## SbS2 (C2/m)
r2SCAN+rVV10 results
exfoliation energy (E_exf): 22.1 meV Å⁻²

## Al₄HfZr (F4̄3m, No. 216)
PBEsol with spin–orbit coupling results
electrical resistivity at 300 K: 37.0 μΩ cm

## O₆PaScV (C2, No. 5)
DFT (r2SCAN) results
average QTAIM charge of Sc: 2.10 e
average QTAIM charge of Pa: 3.05 e
average QTAIM charge of V: 2.20 e
average QTAIM charge of O: -1.23 e

## Cd₄Hg₂S₄SeTe (P1, No. 1), +1.5% equibiaxial strain in (001)
Stillinger-Weber (force field) results
lowest zone-center optical phonon frequency (negative if imaginary): 63.10 1/cm

## NiAs-type nickel monotelluride (P6₃/mmc, No. 194)
DFT (r2SCAN) results
perceptual lightness L*: 80
a* value: 2
b*: 16
CIE 1976 a,b chroma: 16

## CdMg₂Se₄Zn (110) (I4̄2m, No. 121), outermost layer Se, subsurface 2 Mg, from the bulk band edges
hybrid DFT (HSE06) results
surface electron affinity χ: 3.72 eV

## Ru₂Sc₂Ti (Cmmm, No. 65)
DFT (r2SCAN) results
imaginary part of the interband dielectric function at 0.5 eV: 25
imaginary part of the interband dielectric function at 0.75 eV: 17
imaginary part of the interband dielectric function at 1 eV: 18
imaginary part of the interband dielectric function at 1.25 eV: 19
imaginary part of the interband dielectric function at 1.5 eV: 18
imaginary part of the interband dielectric function at 2 eV: 27

## junction between In₀.₅Al₀.₅As₀.₄₃₇₅Sb₀.₅₆₂₅ and GaSb grown on AlP₀.₁₂₅Sb₀.₈₇₅(001)
HSE06 with spin–orbit coupling results
barrier height for electrons going from In₀.₅Al₀.₅As₀.₄₃₇₅Sb₀.₅₆₂₅ to GaSb: 0.040 eV
barrier height for holes going from In₀.₅Al₀.₅As₀.₄₃₇₅Sb₀.₅₆₂₅ to GaSb: -0.439 eV
computed bandgap of In₀.₅Al₀.₅As₀.₄₃₇₅Sb₀.₅₆₂₅: 1.010 eV
computed bandgap of GaSb: 0.612 eV

## Ag₅IrY₆ (Cmmm, No. 65), 193Ir Mössbauer resonance
DFT (r2SCAN) results
Ir isomer shift relative to Ir metal: 1.93 mm/s

## AlCTa₃ (Cmcm, No. 63)
DFT (r2SCAN) results
remark: metallic, and in good metals electrons carry most of the heat
Pugh's ductility index (B/G): 1.99
compressional wave velocity: 5.30 km/s
transverse wave speed c_T: 2.90 km/s
average sound velocity: 3.24 km/s
Debye temperature: 393 K
κ_min: 1.0 W/mK

## CoMgO₁₂P₄ (001) (C2/c, No. 15), outermost layer 2 O, subsurface O, from the bulk band edges
hybrid DFT (HSE06) results
surface electron affinity χ: 4.31 eV

## Cu₂InY₂ (Cmmm, No. 65)
DFT (r2SCAN) results
elastic tensor component C44: 30.4 GPa
elastic tensor component C55: 28.8 GPa
elastic tensor component C66: 51.3 GPa